Computed values

compound; space group; case; method; remark; result
In4Al2AsPSb4; C2, #5; at a pressure of 1 GPa; PBEsol; -; volume 29 Å³ per atom
Ca2Ni3PdGe4; P-4m2, #115; -; r2SCAN; -; volume 17 Å³ per atom
K3AgCu2Br8; P-3m1, #164; -; r2SCAN+rVV10; -; calculated band gap 0.0 eV
BaGe2P2; P42mc; (001) surface, ending in half a plane of Ba over 2 Ge, from the bulk band edges; r2SCAN; -; surface ionization energy 4.0 eV
Mg2H3F; Cmcm, #63; -; r2SCAN shifted to the HSE06 gap; -; "onset of direct absorption at 1 per μm 6.11 eV; calculated onset above band gap 0.75 eV; onset of direct absorption at 10 per μm 6.70 eV; direct absorption at 589 nm 0.00 per μm; efficiency of an ideal solar cell 0.5 μm thick by direct absorption 0.0 %"
Nb3V2Cr; Cmmm, #65; -; PBEsol; -; volume 15 Å³ per atom
pyrochlore Ca2Ru2O7; -; -; r2SCAN; -; "field gradient Vzz (Ca) -9.32 ×10²¹ V/m²; field gradient's asymmetry (Ca) 0.03; quadrupole coupling size (Ca) 9.19 MHz; highest NQR line (Ca) 1.97 MHz; field gradient Vzz (Ru) 1.37 ×10²¹ V/m²; field gradient's asymmetry (Ru) 0.53"
ScTe; P6_3/mmc, #194; -; r2SCAN; -; "resistivity rise at 300 K 0.36 % per K; resistivity at 77 K 14 μΩ cm; resistivity of 8nm wire along best of three axes at 300 K 92 μΩ cm; current weighted mean free path at 300 K 4.2 nm; Drude lifetime at 300 K 11 fs; electronic thermal conductivity by Wiedemann Franz at 300 K 9.0 W/(m K)"
AgZn2GaTe4; I-42m, #121; electrons in the conduction band; HSE06 with spin–orbit coupling; -; "highest power factor over relaxation time (300 K) 3.6 ×10¹⁰ W/(m K² s); highest power factor over relaxation time (600 K) 19 ×10¹⁰ W/(m K² s); highest power factor over relaxation time (900 K) 37 ×10¹⁰ W/(m K² s)"
film of TiW(111) [bcc (111)] on GeSb2Te4(0001); -; -; r2SCAN+rVV10; -; shortest distance across 2.75 Å
Ti6Bi2N; P-3m1; -; r2SCAN; -; volume 17 Å³ per atom
CaThP2; R-3m; -; r2SCAN+rVV10; -; "nearest neighbours (Th–P) 2.90 Å; nearest neighbours (Ca–P) 2.98 Å"
Pd4Pt5; Immm, #71; -; r2SCAN; -; calculated band gap 0.0 eV
Mn3Te8; R-3, #148; -; r2SCAN+rVV10; -; "field gradient Vzz (Mn) 1.14 ×10²¹ V/m²; field gradient's asymmetry (Mn) 0.40; quadrupole coupling size (Mn) 9.12 MHz; highest NQR line (Mn) 2.65 MHz"
ZrCu7Ga5; Imm2, #44; -; r2SCAN; -; "plasma frequency 4.74 eV; rms Fermi velocity 6.73 ×10⁵ m/s; resistivity times mean free path 15.4 ×10⁻¹⁶ Ω m²; lowest plasma frequency 4.35 eV; highest plasma frequency 5.35 eV; resistivity times mean free path along best axis 12.1 ×10⁻¹⁶ Ω m²"
V3C; Cmcm; -; r2SCAN+rVV10; -; work of adhesion to Mg(0001) by r2SCAN+rVV10 2.78 J/m²
Sn5Ge4C3; Cm, #8; -; r2SCAN+SOC; doubtful: it includes the strain energy of another functional's geometry; formation energy 0.5 eV per atom
LiRhAl2; Fm-3m, #225; (111) slab; r2SCAN; -; work function 3.3 eV
triclinic CuWO4; -; at T = 300 K; r2SCAN; -; "median free path (heat carriers) 38 nm; median speed (heat carriers) 2.5 km/s; median lifetime (heat carriers) 12 ps"
Tl2VBr6; C2/m, #12; -; r2SCAN+U+rVV10 shifted to the HSE06 gap; -; "calculated onset above band gap 0.21 eV; onset of direct absorption at 10 per μm 1.79 eV; direct absorption at 589 nm 16 per μm; efficiency of an ideal solar cell 0.5 μm thick by direct absorption 26.9 %"
vimsite (CaB2O2(OH)4); -; electrons in the conduction band; r2SCAN with spin–orbit coupling; -; "Seebeck coefficient at 900 K (doping 1e+18 per cm³) -562 μV/K; Seebeck coefficient at 900 K (doping 1e+19 per cm³) -365 μV/K; Seebeck coefficient at 900 K (doping 1e+20 per cm³) -179 μV/K"
amorphous Ta58Al28Bi8Ti6 oxide; -; -; r2SCAN with HSE06's shift; a learned potential made the glass; "calculated Tauc gap 4.49 eV; refractive index at 633 nm 2.050"
C3H4F3NO; P2_1/c, #14; -; r2SCAN+rVV10; -; "hole mass (at 24° from [101]) 1.6 m_e; hole mass (at 4° from [10−1]) 12 m_e"
GdCoGa2; Cmmm, #65; -; MACE-MPA-0 (machine-learned potential); -; volume 18 Å³ per atom
Zr5TiGa3; P6_3/mcm, #193; -; r2SCAN; -; volume 20 Å³ per atom
Co4NiPt; Pmmm, #47; -; r2SCAN; -; "sizes of spin moments (with spin-orbit coupling, Co) 2.02 μB; sizes of spin moments (with spin-orbit coupling, Ni) 0.81 μB; sizes of spin moments (with spin-orbit coupling, Pt) 0.38 μB; net spin moment (with spin-orbit coupling) 8.68 μB per formula unit"
Mn5Si; C2/m, #12; -; r2SCAN; -; volume 13 Å³ per atom
Tl3IF2; P2_1/m, #11; -; r2SCAN+rVV10; -; "nearest neighbours (Tl–F) 2.45 Å; nearest neighbours (Tl–I) 3.42 Å"
MnRhIrAl; F-43m, #216; -; r2SCAN; -; net magnetic moment 0.0 μB per atom
Sr4ScMoO8; P2/m, #10; -; r2SCAN+U; -; "field gradient Vzz (Sc) -1.57 ×10²¹ V/m²; field gradient's asymmetry (Sc) 0.07; quadrupole coupling size (Sc) 8.35 MHz; highest NQR line (Sc) 1.79 MHz; field gradient Vzz (Mo) -13.8 ×10²¹ V/m²; field gradient's asymmetry (Mo) 0.55"
Sr2Pd3PtSi4; P-4m2; -; r2SCAN; -; "shear modulus 43.3 GPa; Young's modulus 114 GPa; Poisson ratio 0.32; density 7.20 g/cm³; hydrostatic bulk modulus 103 GPa; universal anisotropy index 0.84"
amorphous Al77Y12K11 oxide; -; -; r2SCAN+rVV10; "a learned potential made the glass; this method failed its lab check; its conductivities tend to be low"; Allen-Feldman thermal conductivity (600 K) 1.28 W/(m K)